Simulation summary

monolayer Bi2Se3 on Pd(111); r2SCAN+rVV10 (remark: the sheet didn't stay whole); work per unit area to rigidly separate the interface 1.82 J/m^2; interfacial spacing 2.23 angstrom; WF of the contact 5.33 eV; vacuum level with the sheet relative to that without it -0.293 eV
HoMoB4 in Pbam; r²SCAN; incompressibility 225 GPa
ordered Cs1.5K0.5NaAs in P3m1; r2SCAN+rVV10; hole effective mass in the ab plane 4.0 m0; hole mass parallel to the c-axis 4.3 m0
Ag3CuS2 in I4_1/a; r²SCAN; nearest-neighbour Cu–S distance 2.16 angstrom; nearest-neighbour Ag–S distance 2.44 angstrom